[r²SCAN] Cd3Se2Te (Pmm2): unit-cell volume = 370.4 Å³, number of formula units Z = 2
[r²SCAN] Ga4As3N (P-43m): unit-cell volume = 155.5 Å³, number of atoms in the cell = 8
[TM] orthorhombic ScNiC2 (#38): unit-cell volume = 83.69 Å³, number of formula units Z = 2
[PBE] rhombohedral TiMoC (#160): unit-cell volume (hexagonal axes) = 115.2 Å³, number of atoms in the cell = 9
[PBE] cubic CsKTeCl6 (#216): unit-cell volume = 1178 Å³, number of atoms in the cell = 36
[r²SCAN] monoclinic BaNi3Se4 (#14): unit-cell volume = 699.8 Å³, number of formula units Z = 4, volume per atom = 21.87 Å³
[r2SCAN+rVV10] triclinic Mg2MnI3Br3 (#1): unit-cell volume (9 atoms) = 276.3 Å³
[WC] delafossite YCuO2 (R-3m): unit-cell volume (hexagonal axes) = 182.0 Å³, number of formula units Z = 3
[r²SCAN] orthorhombic GaAl4Sb5 (#44): unit-cell volume = 588.5 Å³, number of formula units Z = 2
[r²SCAN] YNi6Sn6 (P6/mmm): unit-cell volume = 216.3 Å³, number of formula units Z = 1
[PBEsol] 6H-SiC (P63mc): unit-cell volume (Z = 6) = 124.0 Å³
[r²SCAN] orthorhombic indium suboxide (In2O) (#74): unit-cell volume = 231.8 Å³, number of formula units Z = 4
[HSE06] rhombohedral Sr3Sc4O9 (#146): unit-cell volume (hexagonal axes, 48 atoms) = 655.7 Å³
[PET-OMat-S (machine-learned potential)] tetragonal CdZnTe2 (#115): unit-cell volume = 131.3 Å³, number of atoms in the cell = 4
[r²SCAN] trigonal In3As2Sb (#157): unit-cell volume = 367.9 Å³, number of formula units Z = 2, volume per atom = 30.66 Å³
[HSE06] tetragonal Ac2SnSe3 (#115): unit-cell volume (Z = 1) = 176.6 Å³
[PBEsol] Cr (Im-3m): unit-cell volume (2 atoms) = 22.37 Å³
[MS2] tetragonal IrPt2 (#139): unit-cell volume (Z = 2) = 87.69 Å³
[HISS] tetragonal Ba2IrZnN (#123): unit-cell volume = 126.7 Å³, number of atoms in the cell = 5
[PBE] KBF4 (I-4): unit-cell volume = 186.2 Å³, number of formula units Z = 2
[PBEsol] tetragonal BaPtZn2Si (#107): unit-cell volume = 199.8 Å³, number of formula units Z = 2
[MEAM (force field)] MnCo (Pmma): unit-cell volume (4 atoms) = 45.68 Å³, volume per atom = 11.42 Å³
[r²SCAN] Ba2Ca3Al5Sn (P-6m2): unit-cell volume = 308.6 Å³, number of formula units Z = 1
[HSE06+D3] monoclinic AlBrI2 (#8): unit-cell volume (8 atoms) = 327.1 Å³